Computed values

With r²SCAN+SOC, we obtain for rhombohedral ZrNa2PoO6 in R-3, rhombohedral a r2SCAN band gap with spin-orbit coupling of 1.69 eV.

Calculations on a sulfur interstitial (S_i) in monoclinic VK3O3S in P21/m, monoclinic (in the growth that favours it most) with r²SCAN with HSE06 band edges yield an energy of formation for net charge -1 with the electron chemical potential at the VBM of 4.94 eV and an energy of formation for net charge -2 with the electron chemical potential at the VBM of 8.64 eV.